Calculated properties

[r2SCAN+U and HSE06] Co3Mg2CuO8 (space group R3m, no. 160) (remark: signs depend on the cell's orientation): piezoelectric polarisation per unit strain, e15 = -0.04 C/m2, piezoelectric polarisation per unit strain, e22 = -0.08 C/m2, piezoelectric polarisation per unit strain, e31 = 0.04 C/m2, piezoelectric polarisation per unit strain, e33 = 0.49 C/m2
[r2SCAN+U and HSE06] FeMg2BiO6 (space group R3, no. 146) (remark: signs depend on the cell's orientation): piezoelectric polarisation per unit strain, e11 = 0.12 C/m2, piezoelectric polarisation per unit strain, e14 = 0.02 C/m2, piezoelectric polarisation per unit strain, e15 = -0.38 C/m2, piezoelectric polarisation per unit strain, e22 = -0.24 C/m2, piezoelectric polarisation per unit strain, e31 = 0.27 C/m2, piezoelectric polarisation per unit strain, e33 = 0.02 C/m2
[r2SCAN+rVV10 and r2SCAN] ZnGa2Te2Se2 (space group P1) (remark: signs depend on the cell's orientation): piezoelectric polarisation per unit strain, e11 = 0.06 C/m2, piezoelectric polarisation per unit strain, e12 = 0.01 C/m2, piezoelectric polarisation per unit strain, e13 = 0.01 C/m2, piezoelectric polarisation per unit strain, e14 = -0.04 C/m2, piezoelectric polarisation per unit strain, e15 = 0.04 C/m2, piezoelectric polarisation per unit strain, e16 = -0.01 C/m2
[DFT-r2SCAN] Al2BaGeS6 (space group P1, no. 1) (remark: signs depend on the cell's orientation): piezoelectric polarisation per unit strain, e21 = -0.14 C/m2, piezoelectric polarisation per unit strain, e22 = 0.20 C/m2, piezoelectric polarisation per unit strain, e23 = 0.18 C/m2, piezoelectric polarisation per unit strain, e24 = 0.04 C/m2, piezoelectric polarisation per unit strain, e25 = 0.21 C/m2, piezoelectric polarisation per unit strain, e26 = 0.06 C/m2
[r2SCAN+rVV10 and r2SCAN] Ag2ZnSiTe4 (space group I-42m) (remark: signs depend on the cell's orientation): piezoelectric polarisation per unit strain, e14 = -0.02 C/m2, piezoelectric polarisation per unit strain, e36 = -0.04 C/m2
[r2SCAN+rVV10 and r2SCAN] HgGeSe (space group P3m1, no. 156) (remark: signs depend on the cell's orientation): piezoelectric polarisation per unit strain, e15 = 0.09 C/m2, piezoelectric polarisation per unit strain, e22 = -0.29 C/m2, piezoelectric polarisation per unit strain, e31 = -0.26 C/m2, piezoelectric polarisation per unit strain, e33 = 0.50 C/m2
[DFT-r2SCAN] chalcopyrite SnZnN2 (remark: signs depend on the cell's orientation): piezoelectric polarisation per unit strain, e14 = 0.47 C/m2, piezoelectric polarisation per unit strain, e36 = 0.53 C/m2
[r2SCAN+rVV10 and r2SCAN] Hg3Te2Br2 (space group I213, no. 199) (remark: signs depend on the cell's orientation): piezoelectric polarisation per unit strain, e14 = -0.29 C/m2